DFT results

## D019 MoCo₃
EAM (force field) results
unit cell volume (Z = 2): 97.71 Å³

## Ti (Fm3̄m)
DFT-LDA results
unit cell volume: 64.49 Å³
number of atoms in the cell: 4

## ScInGaAlS6 (R3)
HSE06 hybrid DFT results
unit cell volume (hexagonal axes, 30 atoms): 591.5 Å³

## Na₃MnF₇ (Cm)
r2SCAN+U results
unit cell volume (22 atoms): 284.5 Å³

## Hf₃Zr₂N₄ (C2/m)
r2SCAN meta-GGA results
unit cell volume (Z = 2): 235.8 Å³

## Ag8Au2Sn (C2/m)
r2SCAN meta-GGA results
unit cell volume (Z = 2): 393.1 Å³

## K2CdBr2Cl2 (C2/m)
r2SCAN meta-GGA results
unit cell volume: 428.8 Å³
number of atoms in the cell: 14

## ZrNbTe₄ (C2/m)
r2SCAN+D3(BJ) results
unit cell volume: 342.2 Å³
number of formula units Z: 2
volume per atom: 28.52 Å³

## HfSn₁₅S₃₂ (R3̄m)
r2SCANh results
unit cell volume (hexagonal axes): 3387 Å³
number of formula units Z: 3

## Cu2In (P4/nmm)
AM05 results
unit cell volume: 92.46 Å³
number of atoms in the cell: 6
volume per atom: 15.41 Å³

## K₂AgYCl₆ (P2₁/c)
r2SCAN+rVV10 results
unit cell volume: 540.4 Å³
number of formula units Z: 2
volume per atom: 27.02 Å³

## CaNi2B2 (C2/c)
r2SCAN meta-GGA results
unit cell volume: 242.2 Å³
number of atoms in the cell: 20